Q: What does PBEsol give for ordered Hf0.5Zr1.5RuN3 (P-3m1)?
A: The unit cell volume (12 atoms) is 137.7 Å³ and the volume per atom is 11.47 Å³.

Q: What does TM give for ZrC12 (Fm-3m)?
A: The cell volume V is 361.6 Å³ and the number of formula units Z is 4.

Task: estimate the r²SCAN result for lithium zinc gallium oxide (LiZn2GaO4) (Cmc21).
Answer: volume of the conventional unit cell (Z = 4) 359.0 Å³

Q: What does r²SCAN+rVV10 give for chromium iridium selenide (Cr2IrSe5) (Pm)?
A: The unit cell volume is 319.4 Å³ and the number of atoms in the cell is 16.

Task: estimate the r²SCAN result for strontium zirconium platinum antimonide (Sr2ZrPt3Sb4) (P-4m2).
Answer: volume of the unit cell 243.8 Å³ and number of formula units Z 1

Task: estimate the PBEsol result for barium strontium lead oxide (Ba3Sr2PbO6) (C2).
Answer: volume of the unit cell 454.2 Å³, number of formula units Z 2 and volume per atom 18.92 Å³

Task: estimate the optB86b-vdW result for LaHBr2 (P63/mmc).
Answer: volume of the conventional unit cell (8 atoms) 201.6 Å³ and volume per atom 25.20 Å³

Q: What does r²SCAN+rVV10 give for titanium rhodium arsenide (TiRhAs) (P-62m)?
A: The cell volume V (9 atoms) is 134.0 Å³.

Task: estimate the WC result for silver sulfide (Pn-3m).
Answer: unit-cell volume 154.9 Å³ and number of formula units Z 2

Task: estimate the rev-vdW-DF2 result for IBr3 (P-1).
Answer: unit cell volume 275.5 Å³ and number of atoms in the cell 8

Task: estimate the HSE06+D3 result for chromium tin sulfide (Cr2Sn2S5) (Pnma).
Answer: cell volume 733.0 Å³ and number of atoms in the cell 36

Task: estimate the r²SCAN+rVV10 result for zinc tantalum tungsten nitride (ZnTaWN3) (R3m).
Answer: unit-cell volume (hexagonal axes, Z = 3) 189.9 Å³ and volume per atom 10.55 Å³

Task: estimate the r²SCAN+U result for TiW12Mo11O48 (Cmmm).
Answer: unit cell volume (Z = 2) 1691 Å³

Task: estimate the HSE06 result for lithium silver tantalum oxide (LiAgTa2O6) (R3).
Answer: unit cell volume (hexagonal axes) 347.4 Å³ and number of atoms in the cell 30

Task: estimate the r²SCAN result for sodium hydride (P63/mmc).
Answer: cell volume (8 atoms) 110.9 Å³

Task: estimate the HSE12s result for Zr6RuSe2 (P-62m).
Answer: unit-cell volume 177.0 Å³, number of formula units Z 1 and volume per atom 19.66 Å³

Q: What does r²SCAN give for the Zr-Co-Cu compound ZrCoCu2 (I4/mmm)?
A: The unit-cell volume is 107.5 Å³ and the number of formula units Z is 2.

Q: What does vdW-DF2 give for BiSb3As4Se4 (Cm)?
A: The cell volume V is 760.5 Å³, the number of formula units Z is 2 and the volume per atom is 31.69 Å³.

Q: What does r²SCAN give for HfZn2Cs2SeS4 (C2/c)?
A: The unit cell volume is 1103 Å³ and the number of atoms in the cell is 40.

Task: estimate the HSE06 result for lanthanum cobalt platinum arsenide (LaCoPtAs2) (I-4m2) (remark: doubtful).
Answer: conventional cell volume (Z = 2) 190.9 Å³

Q: What does GFN1-xTB (tight binding) give for Ge (Cmcm)?
A: The unit cell volume (24 atoms) is 623.6 Å³.

Q: What does PBEsol give for the V-Mo-Fe compound V2MoFe (Fm-3m)?
A: The cell volume V is 201.9 Å³ and the number of atoms in the cell is 16.

Task: estimate the r²SCAN result for lanthanum tungsten molybdenum nitride (LaWMo3N5) (Pmmm).
Answer: cell volume (10 atoms) 124.1 Å³ and volume per atom 12.41 Å³

Task: estimate the r²SCAN result for spinel Co2CuSe4 (Fd-3m).
Answer: unit cell volume (56 atoms) 986.2 Å³